Calculations on I-42d ZnGeP2(110) on I-42d CuInS2(110) with r2SCAN+rVV10 with dielectric-dependent hybrid r2SCAN band edges (remark: not checked against measurements) yield a valence band discontinuity ΔEv (positive if higher in ZnGeP2) of 0.08 eV and a conduction band discontinuity ΔEc (positive if higher in ZnGeP2) of 0.80 eV.

With r2SCAN+rVV10 with HSE06 band edges, we obtain for P-4m2 AlInAs2(100) [zincblende (110)] on P63/mmc AgCoO2(10-10) a valence band discontinuity ΔEv (positive if higher in AlInAs2) of 1.27 eV and a conduction band discontinuity ΔEc (positive if higher in AlInAs2) of -0.13 eV.

With r2SCAN+rVV10 with HSE06 band edges, we obtain for the antimony trisulfide (100)/scandium fluoride (100) heterointerface a valence band discontinuity ΔEv (positive if higher in Sb2S3) of 5.17 eV and a conduction band discontinuity ΔEc (positive if higher in Sb2S3) of -1.84 eV.

Calculations on P41212 TeO2(101) on P63/mmc WSe2(0001) with r2SCAN+rVV10 with HSE06 band edges yield a valence band discontinuity ΔEv (positive if higher in TeO2) of -1.90 eV and a conduction band discontinuity ΔEc (positive if higher in TeO2) of 0.81 eV.

Calculations on R-3m AgInO2(11-20) on P-3m1 HfS2(0001) with r2SCAN+rVV10 with HSE06 band edges yield a valence band discontinuity ΔEv (positive if higher in AgInO2) of 0.77 eV and a conduction band discontinuity ΔEc (positive if higher in AgInO2) of 0.54 eV.

With r2SCAN+rVV10 with HSE06 band edges, we obtain for the lanthanum hafnate (110)/indium tantalate (110) heterointerface a valence band discontinuity ΔEv (positive if higher in La2Hf2O7) of 0.44 eV and a conduction band discontinuity ΔEc (positive if higher in La2Hf2O7) of 0.99 eV.

With r2SCAN+rVV10 with HSE06 band edges, we obtain for Fm-3m LiI(100) on I-42m Cu2HgSiTe4(001) a valence band discontinuity ΔEv (positive if higher in LiI) of -1.76 eV and a conduction band discontinuity ΔEc (positive if higher in LiI) of 2.51 eV.

Calculations on the RbTmO2(0001)/strontium selenide (100) heterointerface with r2SCAN+rVV10 with HSE06 band edges (remark: 4f levels left out) yield a valence band discontinuity ΔEv (positive if higher in RbTmO2) of 2.38 eV and a conduction band discontinuity ΔEc (positive if higher in RbTmO2) of 4.56 eV.

Calculations on the barium zinc oxysulfide (010)/orthorhombic barium titanate (100) heterointerface with r2SCAN+rVV10 with HSE06 band edges yield a valence band discontinuity ΔEv (positive if higher in BaZnOS) of 0.86 eV and a conduction band discontinuity ΔEc (positive if higher in BaZnOS) of 0.73 eV.

Calculations on Cmce BaSiN2(010) on F-43m ZnS(110) with r2SCAN+rVV10 with HSE06 band edges yield a valence band discontinuity ΔEv (positive if higher in BaSiN2) of 3.04 eV and a conduction band discontinuity ΔEc (positive if higher in BaSiN2) of 3.77 eV.

Calculations on the tungsten diselenide (0001)/cadmium diphosphide (110) heterointerface with r2SCAN+rVV10 with HSE06 band edges yield a valence band discontinuity ΔEv (positive if higher in WSe2) of -0.230 eV and a conduction band discontinuity ΔEc (positive if higher in WSe2) of -0.932 eV.

Calculations on the KNdTe2(10-11)/BaMg2P2(10-11) heterointerface with r2SCAN+rVV10 with HSE06 band edges (remark: 4f levels left out) yield a valence band discontinuity ΔEv (positive if higher in KNdTe2) of -0.82 eV and a conduction band discontinuity ΔEc (positive if higher in KNdTe2) of -0.99 eV.

With r2SCAN+rVV10 with HSE06 band edges, we obtain for P63/mmc InGaO3(0001) on I-42d SiO2(110) a valence band discontinuity ΔEv (positive if higher in InGaO3) of 0.86 eV and a conduction band discontinuity ΔEc (positive if higher in InGaO3) of -3.67 eV.

Calculations on the bismuth selenide (0001)/zinc selenide (111)A heterointerface with r2SCAN+rVV10 with HSE06 band edges yield a valence band discontinuity ΔEv (positive if higher in Bi2Se3) of -0.71 eV.

Calculations on the AlGaAs2(112) [zincblende (110)]/Ga2AsP(112) [zincblende (110)] heterointerface, coincidence cell 3 with r2SCAN+rVV10 (remark: not checked against measurements) yield a valence band discontinuity ΔEv (positive if higher in AlGaAs2) of -0.05 eV and a conduction band discontinuity ΔEc (positive if higher in AlGaAs2) of -0.07 eV.

Calculations on the dicalcium germanide (001)/KPrO2(10-14) heterointerface, coincidence cell 2 with r2SCAN+rVV10 with HSE06 band edges (remark: 4f levels left out) yield a valence band discontinuity ΔEv (positive if higher in Ca2Ge) of 4.19 eV and a conduction band discontinuity ΔEc (positive if higher in Ca2Ge) of -0.140 eV.

With r2SCAN+rVV10 with HSE06 band edges, we obtain for the distrontium germanide (100)/ZnO2H2(101) heterointerface a valence band discontinuity ΔEv (positive if higher in Sr2Ge) of 4.46 eV and a conduction band discontinuity ΔEc (positive if higher in Sr2Ge) of 0.32 eV.

Calculations on Ima2 Sr2In2O5(100) on P4mm PbTiO3(210) with r2SCAN+rVV10 with HSE06 band edges yield a valence band discontinuity ΔEv (positive if higher in Sr2In2O5) of 0.125 eV and a conduction band discontinuity ΔEc (positive if higher in Sr2In2O5) of -0.434 eV.

With r2SCAN+rVV10 with HSE06 band edges, we obtain for the rhodium(III) oxide (100)/tantalum oxynitride (100) heterointerface a valence band discontinuity ΔEv (positive if higher in Rh2O3) of -0.345 eV and a conduction band discontinuity ΔEc (positive if higher in Rh2O3) of -0.860 eV.

With r2SCAN+rVV10 with HSE06 band edges, we obtain for Immm Sr2PdO3(101) on C2/m Gd3BiO3(001) (remark: 4f levels left out) a valence band discontinuity ΔEv (positive if higher in Sr2PdO3) of -2.52 eV and a conduction band discontinuity ΔEc (positive if higher in Sr2PdO3) of -1.11 eV.

Calculations on the sodium bromide (100)/sodium fluoride (100) heterointerface with r2SCAN+rVV10 with HSE06 band edges yield a valence band discontinuity ΔEv (positive if higher in NaBr) of 1.96 eV and a conduction band discontinuity ΔEc (positive if higher in NaBr) of -1.54 eV.

With r2SCAN+rVV10 with HSE06 band edges, we obtain for the thorium dioxide (111)/aluminum carbide (0001) heterointerface a valence band discontinuity ΔEv (positive if higher in ThO2) of -2.99 eV and a conduction band discontinuity ΔEc (positive if higher in ThO2) of 0.90 eV.

Calculations on the Bi2Al4O9(010)/SiGe(110) heterointerface with r2SCAN+rVV10 with HSE06 band edges yield a valence band discontinuity ΔEv (positive if higher in Bi2Al4O9) of -3.16 eV and a conduction band discontinuity ΔEc (positive if higher in Bi2Al4O9) of -0.304 eV.

With r2SCAN+rVV10 with HSE06 band edges, we obtain for C2/c SrAl4O7(110) on P63/mmc MoS2(0001) a valence band discontinuity ΔEv (positive if higher in SrAl4O7) of -1.11 eV and a conduction band discontinuity ΔEc (positive if higher in SrAl4O7) of 3.03 eV.

With r2SCAN+rVV10 with HSE06 band edges, we obtain for the BBO(11-20)/antimony telluride (0001) heterointerface a valence band discontinuity ΔEv (positive if higher in BaB2O4) of -2.66 eV and a conduction band discontinuity ΔEc (positive if higher in BaB2O4) of 3.85 eV.

Calculations on the cubic gallium nitride (100)/BeO2H2(001) heterointerface with r2SCAN+rVV10 with HSE06 band edges yield a valence band discontinuity ΔEv (positive if higher in GaN) of 2.23 eV and a conduction band discontinuity ΔEc (positive if higher in GaN) of -2.37 eV.

With r2SCAN+rVV10 with HSE06 band edges, we obtain for the lithium niobite (0001)/silicon diselenide (100) heterointerface a valence band discontinuity ΔEv (positive if higher in LiNbO2) of 2.50 eV and a conduction band discontinuity ΔEc (positive if higher in LiNbO2) of 2.20 eV.

Calculations on the Gd3NbO7(100)/Ga2AsP(112) [zincblende (110)] heterointerface with r2SCAN+rVV10 with HSE06 band edges (remark: 4f levels left out) yield a valence band discontinuity ΔEv (positive if higher in Gd3NbO7) of -3.18 eV and a conduction band discontinuity ΔEc (positive if higher in Gd3NbO7) of -0.679 eV.

Calculations on I-4 Cu2ZnGeTe4(100) on Cmcm CaPtO3(011) with r2SCAN+rVV10 with HSE06 band edges yield a valence band discontinuity ΔEv (positive if higher in Cu2ZnGeTe4) of 1.80 eV and a conduction band discontinuity ΔEc (positive if higher in Cu2ZnGeTe4) of -0.91 eV.

Calculations on Pnna GeAsSe(001) on I-42m Cu2ZnGeS4(001) with r2SCAN+rVV10 with HSE06 band edges yield a valence band discontinuity ΔEv (positive if higher in GeAsSe) of -1.13 eV and a conduction band discontinuity ΔEc (positive if higher in GeAsSe) of -0.51 eV.

With r2SCAN+rVV10 with HSE06 band edges, we obtain for the SiGe(110)/Ba4Ta2O9(0001) heterointerface a valence band discontinuity ΔEv (positive if higher in SiGe) of 3.16 eV and a conduction band discontinuity ΔEc (positive if higher in SiGe) of -1.43 eV.

Calculations on the red lead (110)/silicon(111) heterointerface with r2SCAN+rVV10 with HSE06 band edges yield a valence band discontinuity ΔEv (positive if higher in Pb3O4) of -0.909 eV.